Computed values

Calculations on Nb2V3Mo2 (R-3m) with DFT-PBEsol yield a unit cell volume (hexagonal axes) of 312.4 Å³ and a number of atoms in the cell of 21.
With Stillinger-Weber (force field), we obtain for Cd2 Hg1 S1 Se2 (P1) a unit cell volume of 322.1 Å³, a number of atoms in the cell of 12 and a volume per atom of 26.84 Å³.
With PET-MAD-S 1.6 (machine-learned potential), we obtain for K2GaF5 (P4/mmm) a unit cell volume of 134.2 Å³ and a number of formula units Z of 1.
Calculations on B3 C2 Na5 O10 (P-1) with DFT (r2SCAN) yield a unit cell volume of 254.8 Å³ and a number of atoms in the cell of 20.
With r2SCANh, we obtain for Bi2 Cl1 O4 Y1 (P4/mmm) a unit cell volume of 132.8 Å³ and a number of atoms in the cell of 8.
With rev-vdW-DF2, we obtain for Zr3TiS2Se6 (C2/m) a unit cell volume of 568.1 Å³ and a number of formula units Z of 2.
Calculations on Cu1 Lu1 O3 (Pbcm) with DFT-PBEsol yield a unit cell volume of 230.4 Å³, a number of formula units Z of 4 and a volume per atom of 11.52 Å³.
With PET-MAD-S 1.6 (machine-learned potential), we obtain for Ru1 Zr4 (I4/m) a unit cell volume (10 atoms) of 209.2 Å³.